Simulation summary

Crystal; Symmetry; Method; Unit cell volume [Å³]; Number of atoms in the cell; Volume per atom [Å³]
CaY2Te2Se2; P2/m; PET-OMat-S (machine-learned potential); 224.6; 7; 32.08